Calculated properties

Crystal & Symmetry & Case & Method & Margin from the conduction edge up to the lowest empty d level by G0W0 from r2SCAN [eV] \\
\hline
CaMnO3 & Pnma & start: r²SCAN & spin-polarised G0W0@r2SCAN & 0.00 \\